PdSi3As4 [I-42m] by DFT (r2SCAN) → unit cell volume (16 atoms) 340.8 Å³, volume per atom 21.30 Å³
Ru5CuAl6 [Cmmm] by vdW-DF3-opt1 → unit cell volume (24 atoms) 316.6 Å³
Ca2Pd2Au5In [P4/mbm] by DFT (r2SCAN) → unit cell volume 396.0 Å³, number of formula units Z 2
InBiGaAlSb4 [Aem2] by PET-OMat-S (machine-learned potential) → unit cell volume (Z = 4) 1130 Å³
r-BS [R-3m] by DFT (r2SCAN) → unit cell volume (hexagonal axes, 12 atoms) 173.5 Å³, volume per atom 14.46 Å³
Zr2SiGeO8 [I-4m2] by DFT (r2SCAN) → unit cell volume (24 atoms) 273.4 Å³
NiCu2Zn [Fm-3m] by DFT-PBEsol → unit cell volume (16 atoms) 183.5 Å³
K5LiSb2 [R-3m] by hybrid DFT (HSE06) → unit cell volume (hexagonal axes, 24 atoms) 915.9 Å³
Nb6Cd3Ag [Amm2] by DFT (r2SCAN) → unit cell volume 375.5 Å³, number of formula units Z 2, volume per atom 18.78 Å³
Cu2HgGeTeSe3 [Cm] by r2SCAN+rVV10 → unit cell volume (Z = 2) 386.2 Å³, volume per atom 24.14 Å³
CaAlSiH [P3m1] by DFT-PBEsol → unit cell volume (4 atoms) 66.99 Å³
NbSbTe [P4/nmm] by PET-OMat-S (machine-learned potential) → unit cell volume (6 atoms) 145.0 Å³